Simulation summary

CaSc0.25V1.75O4 [P2_1/c], randomly substituted solid solution
functional: r2SCAN+U
mixing energy per atom (ΔE_mix): 6.5 meV/atom
mixing enthalpy interaction parameter: 0.207 eV per shared site
ρ: 4.52 g cm⁻³
V/V_Vegard − 1: 0.0 %

InP0.111As0.889 [F-43m], random alloy
functional: r2SCAN+rVV10
mixing energy per atom (ΔE_mix): 1.5 meV/atom
mixing enthalpy interaction parameter: 0.030 eV per shared site
ρ: 5.52 g cm⁻³
V/V_Vegard − 1: 0.0 %

Ba4GeAs3P [P-43n], randomly substituted solid solution
functional: r2SCAN+rVV10
mixing energy per atom (ΔE_mix): 1.6 meV/atom
mixing enthalpy interaction parameter: 0.019 eV per shared site
ρ: 4.93 g cm⁻³
V/V_Vegard − 1: 0.0 %

SrHf0.75Zr0.25O3 [Pnma], randomly substituted solid solution
functional: r2SCAN
mixing energy per atom (ΔE_mix): 0.2 meV/atom
mixing enthalpy interaction parameter: 0.005 eV per shared site
ρ: 7.08 g cm⁻³
V/V_Vegard − 1: 0.0 %

Rh0.75W0.25O2 [P4_2/mnm], randomly substituted solid solution
functional: r2SCAN+U
mixing energy per atom (ΔE_mix): -93.2 meV/atom
mixing enthalpy interaction parameter: -1.491 eV per shared site
total spin moment per atom: 0.18 μB per atom
ρ: 8.01 g cm⁻³
V/V_Vegard − 1: 0.1 %

Ba0.619Sr0.381TiO3 [Pm-3m], randomly substituted solid solution
functional: r2SCAN
remark: The cell didn't keep the structure that is given, since the atoms of one kind of site moved 0.11 Å together, so its values are those of a distorted form
mixing energy per atom (ΔE_mix): -0.4 meV/atom
mixing enthalpy interaction parameter: -0.009 eV per shared site
ρ: 5.64 g cm⁻³
V/V_Vegard − 1: 1.4 %

LiTa0.75Nb0.25O3 [R3c], randomly substituted solid solution
functional: r2SCAN
mixing energy per atom (ΔE_mix): 0.8 meV/atom
mixing enthalpy interaction parameter: 0.023 eV per shared site
ρ: 6.75 g cm⁻³
V/V_Vegard − 1: 0.0 %

Hf0.25Ti0.75Si2 [Cmcm], randomly substituted solid solution
functional: r2SCAN
mixing energy per atom (ΔE_mix): 14.1 meV/atom
mixing enthalpy interaction parameter: 0.226 eV per shared site
ρ: 5.14 g cm⁻³
V/V_Vegard − 1: 0.5 %

Ru0.067Al0.933P [F-43m], randomly substituted solid solution
functional: r2SCAN
mixing energy per atom (ΔE_mix): 52.8 meV/atom
mixing enthalpy interaction parameter: 1.698 eV per shared site
total spin moment per atom: 0.00 μB per atom
ρ: 2.56 g cm⁻³
V/V_Vegard − 1: 0.3 %

Ga0.208In1.792O3 [R-3c], randomly substituted solid solution
functional: r2SCAN
mixing energy per atom (ΔE_mix): 15.9 meV/atom
mixing enthalpy interaction parameter: 0.426 eV per shared site
ρ: 7.17 g cm⁻³
V/V_Vegard − 1: 0.2 %

ZnGa0.5Al1.5O4 [Fd-3m], randomly substituted solid solution
functional: r2SCAN
mixing energy per atom (ΔE_mix): 4.5 meV/atom
mixing enthalpy interaction parameter: 0.084 eV per shared site
ρ: 5.04 g cm⁻³
V/V_Vegard − 1: 0.0 %

IrAs2.25P0.75 [Im-3], random alloy
functional: r2SCAN
mixing energy per atom (ΔE_mix): 22.0 meV/atom
mixing enthalpy interaction parameter: 0.156 eV per shared site
ρ: 8.61 g cm⁻³
V/V_Vegard − 1: 0.1 %